DFT results

VBaN2(010) surface (No. 64), top layer Ba, then N, from the bulk band edges
functional: r2SCAN
surface ionisation energy: 2.0 eV

Ra2GeO4(001) surface (No. 139), 13.3 Å film
functional: HISS
surface ionisation energy: 4.1 eV

Zr3HfO8(10-2) surface (No. 2), top layer 4 O, then 2 O, from the bulk band edges
functional: r2SCAN
surface ionisation energy: 6.2 eV

cubic La2O3(111) surface
functional: r2SCAN
surface ionisation energy: 4.9 eV

MgSrBaAsP(100) surface (No. 36), top layer MgSrBaAsP, then MgSrBaAsP, from the bulk band edges
functional: HSE06
surface ionisation energy: 3.9 eV

ZrLa2CaO6(10-14) surface (No. 148), top layer 2 O, then LaO, from the bulk band edges
functional: r2SCAN
surface ionisation energy: 5.7 eV

TaLiF6(10-14) surface (No. 148), top layer a half layer of F, then a half layer of F and LiTaF2, from the bulk band edges
functional: r2SCAN
surface ionisation energy: 10.9 eV

BiMnO5P(010) surface (No. 14), top layer O, then O, from the bulk band edges
functional: HSE06
surface ionisation energy: 7.4 eV